crystal	space group	case	functional	remark	enthalpy of formation [eV per atom]	experimental value
ilmenite-type ZnGeO3	R-3	-	HSE06	-	-1.64	-
Rb2HgS2	Ibam	-	r2SCAN	-	-0.96	-
Li2GeTe2	Cm	no spin	r2SCAN+rVV10	-	-0.67	-
SrMgTl2	Fm-3m	-	r2SCAN	-	-0.32	-
BAl2P2As	I-4m2	-	PBEsol	-	-0.22	-
CsHBr2	Immm	-	PBE0	-	-1.15	-
MgZn2O3	Cm	Cm configuration, 50% heteroatomic pairs	PBEsol	-	-1.86	-
Ga3AlS4	P21/m	-	r2SCAN	-	-0.85	-
GaIn2P3	P3m1	-	PET-OMAD-S (machine-learned potential)	-	-0.24	-
Mg7Mo5Rh8	P4/mmm	-	r2SCAN	-	-0.33	-
LaYRu6B4	P6/mmm	-	r2SCAN+rVV10	doubtful: it includes the strain energy of another functional's geometry	-0.46	-
Sr2CoSbO6	P-1	-	r2SCAN+U	-	-2.29	-
Ni2InRuO6	R3	-	r2SCAN+U	-	-1.37	-
NbReO6	R3	-	vdW-DF-cx	-	-2.07	-
La3Ti2N6	I4/mmm	-	PBE	-	-1.38	-
WMoO6	P4mm	-	r2SCAN	-	-2.17	-
CaLaAsTe	P3m1	-	PBE	-	-1.45	-
AgCl3	P-421m	-	PBE	-	-0.22	-
InGaScAlO6	Cm	-	PBE	-	-2.37	-
UCoSi2	Cmcm	non-spin-polarized	r2SCAN	-	-0.45	-
CuZn3	P63/mmc	-	r2SCAN	-	-0.09	CuZn3 (phase not stated): formation enthalpy = -30.1 kJ/mol (298 K)
ZrTiAs	I4/mmm	-	r2SCAN	-	-1.10	-
ThAu2	P6/mmm	-	r2SCAN	-	-0.78	-
Na4BaAs2	R-3m	-	r2SCAN+rVV10	-	-0.76	-